Calculated properties

thallium nickel sulfide (TlNi$_{3}$S$_{3}$) (P6$_{3}$/m, No. 176) / r²SCAN / shear modulus of elasticity: 12 GPa / modulus of elasticity: 33 GPa
magnesium titanium boride (Mg$_{2}$TiB$_{6}$) (P6/mmm, No. 191) / r²SCAN / shear modulus of elasticity: 152 GPa / modulus of elasticity: 354 GPa